First-principles data

Formula; Symmetry; Method; Result
manganese dioxide; Pmmn, #59; r2SCAN+rVV10; volume of the unit cell (6 atoms) 60.66 Å³
yttrium oxysulfate; C2/c, #15; r2SCAN; "cell volume V (36 atoms) 423.7 Å³; volume per atom 11.77 Å³"
BiSbSe2Te; R3m, #160; optB88-vdW; "unit cell volume (hexagonal axes, 15 atoms) 456.9 Å³; volume per atom 30.46 Å³"
CdSn2Sb2; I41/amd, #141; r2SCAN+rVV10; unit cell volume (Z = 4) 693.0 Å³
InAlGa2AsSb3; Pm; r2SCAN+D3(BJ); "unit cell volume (8 atoms) 227.9 Å³; volume per atom 28.49 Å³"
wurtzite tin carbide; P63mc, #186; PET-OMat-S (machine-learned potential); "cell volume 65.55 Å³; number of formula units Z 2"
KLaMoO4; I4mm, #107; MACE-MPA-0 (machine-learned potential); "unit cell volume 207.6 Å³; number of formula units Z 2"
V4WC4P; R-3m, #166; r2SCAN+rVV10; "unit cell volume (hexagonal axes) 303.4 Å³; number of atoms in the cell 30"
LaRu2GeAs; I4mm, #107; r2SCAN+SOC; "cell volume V (10 atoms) 187.3 Å³; volume per atom 18.73 Å³"
C15b MgCu4Sn; -; PET-OMat-S (machine-learned potential); "volume of the unit cell 352.6 Å³; number of atoms in the cell 24"
Cs4EuAl2Te6; C2/m, #12; PBE; "volume of the conventional unit cell 1274 Å³; number of atoms in the cell 26"
InGa5N6; P3m1, #156; PBEsol; cell volume V (12 atoms) 144.2 Å³